Nb2V3Al [R-3m] by WC → DOS near EF (about ±0.4 eV) 1.109 states/eV per atom
CoPt2Ni3 [P-3m1], (10-10) surface, 9.1 Å film by HSE12s (remark: doubtful: the run may have ended in a false, metastable or unconverged electronic or spin state) → net magnetization 1.0 Bohr magnetons per atom
CeThS4 [P4/mmm] by r²SCAN → electron effective mass m* 11.00 m0
Y2Ru3Pt [R-3m] by r²SCAN → DOS at the Fermi level (SOC included) 0.56 per eV per atom, E_coh (SOC) 5.83 eV/atom
V6Mo2Mn(001) slab [C2/m], d_slab = 6.3 Å by DFT-LDA → DOS near EF (about ±0.2 eV) 1.203 states/eV per atom
Pd5B [Cm] by r²SCAN → average interband contribution to Im(ε) in the 800–2500 nm range 50
Sr3LaCu4O8 [Pmc2_1] by HSE → maximum absolute local magnetic moment on Cu (atomic-sphere integration) 0.67 μ_B
Ni3Cd [I4/mmm], on the lattice of Ni3Zn by BEEF-vdW → DOS near EF (about ±0.2 eV) 0.947 states/eV per atom, spin polarization near the Fermi level -50.82 %, largest on-site spin moment 0.311 μ_B